Computed values

| Compound | Symmetry | Functional | Remark | Net moment [μB/formula unit] |
|---|---|---|---|---|
| zinc silicon diarsenide (ZnSiAs2) | P-4m2 | r2SCAN+rVV10 | - | 0.00 |
| Hf2Sb | P63/mmc | r2SCAN | the magnetic order is undecided | 0.17 |
| TaNbAs2 | Imm2 | r2SCAN+rVV10 | - | 0.00 |
| HfCoRu2B | P4/mmm | r2SCAN | - | 0.00 |
| Cs2CrCl4 | I41md | PBE | - | 4.00 |
| FeCoPt | Imm2 | r2SCAN | - | 5.41 |
| CuMg2AlTe4 | I-4 | r2SCAN | - | 0.00 |
| La3ZnSi | P-1 | r2SCAN | - | 0.87 |
| Ge2SeS | P21/m | rev-vdW-DF2 | - | 0.00 |
| CoAl2SeO8 | Cmmm | PBEsol | another spin order may be lower | 1.00 |
| Ca4Bi6O13 | Amm2 | HSE06 | - | 0.00 |
| BaGeTeO6 | P-6c2 | r2SCAN+rVV10 | - | 0.00 |
| RbAgHfSe3 | Cmcm | r2SCAN+rVV10 | - | 0.00 |
| D024 HfPt3 | P63/mmc | r2SCAN | - | 0.00 |
| PbZr3O2 | C2/m | r2SCAN+rVV10 | - | 0.00 |
| SrCa | Pm-3m | r2SCAN | the magnetic order is undecided | 0.33 |
| NaSnF | P4/mmm | r2SCAN+rVV10 | - | 0.00 |
| Rb2CuF6 | I4/mmm | r2SCAN | - | 0.00 |
| Ti3H | R3m | r2SCAN | - | 0.00 |
| MnFePdNi | Pmmm | MS2 | - | 0.00 |
| B3AsO6 | C2 | r2SCAN+rVV10 | - | 0.00 |
| Tc5Si3 | I4/mcm | r2SCAN | - | 0.00 |
| molybdic anhydride (MoO3) | C2 | r2SCAN+U | - | 0.00 |
| Hf2Ni6Ga5 | Pm-3 | r2SCAN | - | 0.00 |
| NiS | Fm-3m | r2SCAN | - | 0.00 |
| NH4PBr3Cl | P-1 | r2SCAN+D4 | - | 0.00 |
| CsBaLuI6 | P312 | PBE | - | 0.00 |
| VFe4CoSi2 | R3m | r2SCAN | - | 0.00 |
| PrAuSn | P63mc | r2SCAN | 4f moments left out | 0.00 |
| ZrNbBeB3 | P3m1 | r2SCAN | - | 0.00 |
| Tl4SnS3 | P4/ncc | r2SCAN | - | 0.00 |
| La4B7C9 | Pmm2 | PBE | - | 0.00 |